At the SevenNet-l3i5 (machine-learned potential) level, CaCuOSe (Pmmm, no. 47) shows a cell volume of 74.90 Å³ and a number of atoms in the cell of 4.
According to DFT-PBEsol, BaGa2Pt (R-3m, no. 166) has a unit-cell volume (hexagonal axes, Z = 3) of 280.9 Å³.
At the BEEF-vdW level, CaLi (Pm-3m, no. 221) shows a cell volume V (Z = 1) of 62.86 Å³.
At the DFT-r2SCAN level, La3YN4 (Pm-3m) shows a unit cell volume of 142.0 Å³ and a number of formula units Z of 1.
At the DFT-r2SCAN level, alluaudite-like In2Na3O12P3 shows a cell volume V (80 atoms) of 960.0 Å³.
At the DFT-HSE06 level, Hf3In3Ti2 (Immm, no. 71) shows a unit cell volume of 327.5 Å³ and a number of atoms in the cell of 16.
According to MACE-MPA-0 (machine-learned potential), Ta3WC3 (R3m) has a cell volume (hexagonal axes) of 253.0 Å³ and a number of formula units Z of 3.
According to DFT-r2SCAN, Hf4Lu2S12Sr (P-31m, no. 162) has a cell volume of 479.2 Å³ and a number of atoms in the cell of 19.
According to r2SCAN+rVV10, Mg3WN4 (Pnma) has a unit cell volume (32 atoms) of 417.3 Å³.
According to DFT (LDA), C2N3Ru2W3 (P-6m2, no. 187) has a conventional cell volume of 98.80 Å³ and a number of atoms in the cell of 10.
According to HSEsol, GeMnNb2 (Ama2, no. 40) (remark: doubtful: a missing or small moment may come from starting with too little spin, or none) has a unit cell volume (Z = 4) of 232.2 Å³.
At the DFT-r2SCAN level, InRh2Si (P4/mmm, no. 123) shows a volume of the conventional unit cell (Z = 1) of 58.44 Å³.
At the DFT-PBEsol level, Au4LuSn (P6/mmm, no. 191) shows a volume of the conventional unit cell (Z = 1) of 117.6 Å³ and a volume per atom of 19.60 Å³.
According to r2SCAN+rVV10, Be4F6O (C2, no. 5) has a cell volume V (44 atoms) of 415.4 Å³ and a volume per atom of 9.440 Å³.
According to SevenNet-0 (machine-learned potential), Ag2AlGaO4 (P2/m, no. 10) has a unit cell volume of 95.63 Å³, a number of formula units Z of 1 and a volume per atom of 11.95 Å³.
According to PET-OMAD-S (machine-learned potential), Ru2TaTi (P4/mmm, no. 123) has a unit cell volume (4 atoms) of 59.17 Å³.